Simulation summary

Q: What does GGA-PBEsol give for D022 NbPd₃ (under biaxial strain of -2.4% in the (001) plane) (remark: doubtful: the average over energy may be far from the value at the Fermi level itself, and can even change the other way)?
A: The density of states within about 0.2 eV of the Fermi level is 0.477 states/eV per atom.

Q: What does r²SCAN give for YZrGe (space group P4/nmm, No. 129)?
A: The absorption of a small sphere in water (400 to 700 nm) is 14 μm²/μm³ and the absorption of a small sphere in water (700 to 1350 nm) is 6.5 μm²/μm³.

Q: What does r²SCAN give for V₅B₂S (space group I4/mcm, No. 140)?
A: The volume is 10.6 Å³ per atom.

Task: estimate the HSE06 result for interstitial tin diffusion in rutile GeO₂ (2+ charge state) (remark: r2SCAN's barrier changed by -0.31 eV from the smaller supercell to the larger, so it may not be converged in the cell's size; In r2SCAN, at the highest saddle, a mostly filled level lies 0.25 eV above the host's conduction edge, so with that method's gap the defect may not hold this charge there).
Answer: migration barrier (within the (0 0 1) plane) 3.51 eV

Task: estimate the r²SCAN+U result for MgMn₂(PO₄)₂ (space group P1, No. 1).
Answer: electron mass (at 17° from the normal to the bc plane) 0.50 m_e, electron mass (at 16° from b) 0.51 m_e and electron mass (at 13° from the normal to the ab plane) 0.57 m_e

Task: estimate the r²SCAN+rVV10 result for Rb₄HBr₂Cl (space group P2/m, No. 10).
Answer: quadrupole coupling size (Cl) 1.21 MHz and highest NQR line (Cl) 0.628 MHz

Q: What does r²SCAN+U give for K2Cu3Ge5O14 (space group P-1)?
A: The energy above hull is 16 meV/atom and the density is 4.37 g/cm³.

Task: estimate the r²SCAN result for ZnTa₂₇WSi₈N₄₀ (space group R3m, No. 160).
Answer: formation energy -1.23 eV per atom

Q: What does r²SCAN give for Sr₂CaPdPt₆B₂ (space group R-3m, No. 166)?
A: The states at the Fermi level is 0.17 per eV per atom.

Q: What does r²SCAN+rVV10 give for SnCl4 (space group P21/c)?
A: The bulk modulus is 8 GPa.

Task: estimate the r²SCAN result for FeNi2Ag (space group R-3m).
Answer: density 9.179 g/cm³, mean distance to the nearest neighbour 2.498 Å, lattice constant a 2.645 Å, lattice constant c 25.18 Å and mean distance from the Fe site to its 12 nearest neighbours 2.547 Å

Task: estimate the r²SCAN+rVV10 result for Rb₈Rh₃O₈ (space group C2/m, No. 12).
Answer: spin polarisation of current -21 %

Q: What does r²SCAN give for CsCuC₂ (space group P4₂/mmc, No. 131)?
A: The mean on site force constant (Cs) is 24 N/m, the mean on site force constant (Cu) is 197 N/m and the mean on site force constant (C) is 550 N/m.

Task: estimate the r²SCAN result for chondrodite (Mg₅Si₂O₈F₂).
Answer: elastic constant (C46) 3.9 GPa

Q: What does r²SCAN give for KCoO₂ (space group R-3m, No. 166)?
A: The lowest optical phonon at the zone centre (negative if imaginary) is 146.4 cm⁻¹.

Task: estimate the r²SCAN with HSE06 band edges result for a sulfur monovacancy in Al₅As₃S₃ (space group Pmm2, No. 25) (2h site at (0.5, 0.34, 0.27), under the most favorable growth conditions for the defect).
Answer: formation energy with Fermi level in mid gap 1.92 eV

Q: What does r²SCAN+U give for NaFeO₂ (space group Pna2₁, No. 33)?
A: The bulk over shear modulus is 2.66, the longitudinal sound speed is 5.82 km/s, the transverse sound speed is 2.91 km/s, the mean sound speed is 3.27 km/s, the Debye temperature is 408 K and the minimum lattice thermal conductivity is 1.1 W/(m K).

Task: estimate the r²SCAN+rVV10 result for NiV₂Te₆ (space group C2/m, No. 12).
Answer: field gradient Vzz (Ni) -7.72 ×10²¹ V/m², field gradient's asymmetry (Ni) 0.26, quadrupole coupling size (Ni) 30.2 MHz, highest NQR line (Ni) 15.3 MHz, field gradient Vzz (V) -2.63 ×10²¹ V/m² and field gradient's asymmetry (V) 0.05

Task: estimate the r²SCAN result for La₈Ir₄Au (space group R-3m, No. 166).
Answer: width of hyperbolic range 0.00 eV and mean interband ε2 from 800 to 2500 nm 31

Q: What does HSE06 + SOC give for electron carriers in Ba₃B₆O₁₁F₂ (space group P2₁, No. 4)?
A: The Seebeck coefficient at 300 K (doping 1e+18 per cm³) is -435 μV/K, the Seebeck coefficient at 300 K (doping 1e+19 per cm³) is -242 μV/K and the Seebeck coefficient at 300 K (doping 1e+20 per cm³) is -86 μV/K.

Q: What does r²SCAN+rVV10 with HSE06 band edges give for an oxygen-on-fluorine substitution in BaSb₂F₁₂ (space group P-1, No. 2) (most favourable growth environment for this defect, position 2i, (x, y, z) = (0.13, 0.46, 0.85)) (remark: further charges may be stable)?
A: The formation energy with Fermi level in mid gap is 1.99 eV.

Task: estimate the r²SCAN+rVV10 with HSE06 band edges result for F-43m ZnS(110) on I-42d CuAlS2(110), fit 3 (remark: this method missed its lab check).
Answer: valence offset (film less substrate) -0.72 eV and conduction offset (film less substrate) -0.46 eV

Q: What does GGA-PBEsol give for SbGaO₃ (space group Pcca, No. 54) (remark: without LO-TO splitting)?
A: The highest zone-center phonon is 757 cm⁻¹.

Q: What does r²SCAN give for V₈Mo₃ (space group C2/m, No. 12)?
A: The bulk modulus is 213 GPa.